Computed values

Compound & Symmetry & Method & Remark & ΔE_f [eV/atom] \\
\hline
CdHg4SSe4 & Imm2 & GGA-PBEsol & - & -0.27 \\
MnPdAl2 & P4/mmm & GGA-PBEsol & - & -0.56 \\
Li2InBS4 & Ama2 & DFT-LDA & doubtful: it includes the strain energy of another functional's geometry & -0.92 \\
CrAg3Se4 & P-43m & GGA-PBEsol & - & -0.10 \\
Mg15Hf15VRuB64 & P6/mmm & r²SCAN & - & -0.59 \\
CaCdBr2 & R-3m & PET-OMAD-S (machine-learned potential) & - & -1.39 \\
RbSnMoF6 & Imma & r²SCAN+U & - & -2.68 \\
W2Ru2Cu3Ni & Cm & GGA-PBEsol & - & 0.20 \\
Rb6V3Br14 & P3 & r²SCAN+U+rVV10 & - & -1.52 \\
RbCdBiBr5Cl & P1 & LAK & doubtful: it includes the strain energy of another functional's geometry & -1.39 \\
MgCd2O3 & P3m1 & GGA-PBEsol & - & -1.54 \\
V6Ga7 & Cm & r²SCAN & - & -0.21 \\
Ag2AlAsS4 & P1 & PET-MAD-S 1.6 (machine-learned potential) & - & -0.48 \\
KAg11V4O16 & Pbca & HSE06+D3 & - & -1.17 \\
TaNbO5 & P21/m & GGA-PBEsol & - & -2.80 \\
CdHg3S2Te2 & Amm2 & HSE & - & -0.31 \\
LiZn3 & P6/mmm & r²SCAN & - & -0.03 \\
Ba3Y2O6 & Cmce & r²SCAN+rVV10 & - & -3.30 \\
delafossite copper indium oxide & R-3m & vdW-DF-cx & - & -1.19 \\
HfZrSi4C6 & Cm & GGA-PBEsol & - & -0.07 \\
Co2Ir3NiAl6 & Pm & DFT-LDA & doubtful: it includes the strain energy of another functional's geometry & -0.83 \\
TiWPt2Si2 & P21/m & MS0 & doubtful: it includes the strain energy of another functional's geometry & -0.62 \\
YCuAlP & R3m & r²SCAN+rVV10 & - & -0.76 \\
La2YGe & P4/mmm & HSE & - & -0.37 \\
In4BiTe3 & I4/mmm & DFT-LDA & doubtful: it includes the strain energy of another functional's geometry & -0.24 \\
GdScO3 (gadolinium scandium oxide) & Pnma & rVV10 & - & -3.74 \\
NaAm2S3 & Immm & r²SCAN & - & -2.03 \\
LiSbBr4 & P2/m & r²SCAN+rVV10 & - & -0.99 \\
LaZr9O20 & P1 & r²SCAN & - & -3.61 \\
BiCu2VO6 & P-1 & r²SCAN & - & -1.54 \\
NaLi2AcP2 & P-3m1 & HSE & - & -1.02 \\
La2Bi2Th5O10 & I4/mmm & HSE & - & -3.38 \\